DFT results

## Mg2Ag3Ge in P63/mmc
DFT (r2SCAN) results
formation energy: -0.08 eV atom⁻¹

## Cs(NH3)2NH2 in C2221
r²SCAN+rVV10 results
formation energy: -0.39 eV atom⁻¹

## Ba4AsCl5 in Immm
SOGGA results
formation energy: -2.20 eV atom⁻¹

## Sn2GeZnO4 in Pm
hybrid DFT (HSE06) results
remark: doubtful: it includes the strain energy of another functional's geometry
formation energy: -1.15 eV atom⁻¹

## Tb5Ru19P12 in P-62m
DFT (r2SCAN) results
formation energy: -0.95 eV atom⁻¹

## Sc3Ag2 in P4/mmm
DFT (r2SCAN) results
formation energy: -0.20 eV atom⁻¹

## ScRhPdCu in Pmmm
DFT (r2SCAN) results
formation energy: -0.67 eV atom⁻¹

## Cu3Al in I4/mmm
vdW-DF3-opt2 results
remark: doubtful: it includes the strain energy of another functional's geometry
formation energy: -0.19 eV atom⁻¹
experiment: Cu3Al (phase not stated): formation enthalpy -16.8 kcal/mol, or -0.182 eV/atom (298 K)

## Zr5Pb3O in P63/mcm
DFT (r2SCAN) results
formation energy: -0.90 eV atom⁻¹

## HfRuTi2N2 in Pm
DFT (PBEsol) results
formation energy: -1.09 eV atom⁻¹

## Cu2HgSnSe2S2 in Fmm2
DFT (PBEsol) results
formation energy: -0.30 eV atom⁻¹

## cubic ZrO2
DFT (PBEsol) results
formation energy: -3.47 eV atom⁻¹
experiment: ZrO2 (phase not stated): formation enthalpy -1080 kJ/mol (298 K)

## LaPd2Al3 in Cmcm
DFT (r2SCAN) results
formation energy: -0.84 eV atom⁻¹

## Cs2S3 in Cmc21
r²SCAN+rVV10 results
formation energy: -1.02 eV atom⁻¹

## LiPbPuBr6 in P-31c
r²SCAN+rVV10 results
formation energy: -1.56 eV atom⁻¹

## Ba2Se3 in I41md
DFT (LDA) results
formation energy: -1.64 eV atom⁻¹